DFT results

| Formula | Symmetry | System | Theory | Lattice contribution to the thermal conductivity parallel to a [W/m·K] | κ_lat (b axis) [W/m·K] | Lattice thermal conductivity along the c axis [W/m·K] |
|---|---|---|---|---|---|---|
| iron ruthenium telluride FeRuTe₄ | P2/m, No. 10 | at 300 K | r²SCAN | 18 | 20 | 17 |